## PrYO<sub>3</sub>/4H-SiC
r2SCAN with hybrid band edges results
remark: a learned potential made the glass; this method failed a lab check: barrier for electrons; 4f levels left out
conduction band offset (PrYO<sub>3</sub> relative to 4H-SiC): 0.082 eV

## LaBi2 [Cmcm]
r2SCAN+rVV10 results
ΔH<sub>f</sub>: -0.88 eV atom⁻¹

## tetragonal AuAlTe<sub>2</sub> [I-42d], (110) surface plane
r2SCAN+rVV10 results
surface IP: 5.27 eV

## tetragonal CrMn<sub>2</sub>Pt [P4/mmm]
r2SCAN results
imaginary part of the interband dielectric function at 3 eV: 14
imaginary part of the interband dielectric function at 5 eV: 8.4

## rhombohedral NiGaF<sub>6</sub> [R-3], AFM, alternating (10-10) planes
PBEsol results
magnetization M: 0.00 Bohr magnetons per atom

## Ca2Mg5Si8O22F2 [C2/m]
r2SCAN results
hydrostatic pressure coefficient of the energy gap: 60.1 meV/GPa
theoretical slope of E<sub>g</sub> versus the natural logarithm of volume: -4.99 eV
theoretical logarithmic volume derivative of the minimum direct bandgap: -4.99 eV
inverse volume compressibility: 82.9 GPa

## monoclinic In<sub>2</sub>CrTe<sub>6</sub> [P2/m]
r2SCAN+rVV10 results
average volume per atom: 31.6 Å³/atom

## C7H14ClNS2Sn [P-1]
r2SCAN+rVV10 results
electron DOS mass m<sub>de</sub>: 6.8 m_e
electron effective density of states (Nc) at room temperature: 4.5e+20 cm⁻³
energy difference between the first and second conduction bands: 0.04 eV
m<sub>h</sub>*: 18 m_e
hole DOS effective mass: 11 m_e
effective density of states in the valence band at room temperature: 9.6e+20 cm⁻³